DFT results

We ran DFT-r2SCAN on F4 O2 Pb2 Ti1 (Aea2) and found that its cell volume V (Z = 4) is 482.8 Å³.